Computed values

1. TeAsF (P3m1): DFT-LDA unit cell volume (Z = 1) 59.05 Å³, volume per atom 19.68 Å³
2. Pt₄TeS₃ (I4̄2m): PET-OMAD-S (machine-learned potential) unit cell volume 324.1 Å³, number of formula units Z 2
3. Cu₂FeAlSe₄ (I4̄2m): r2SCAN meta-GGA unit cell volume 343.2 Å³, number of atoms in the cell 16
4. NiBi2 (C2/m): WC unit cell volume 278.7 Å³, number of atoms in the cell 12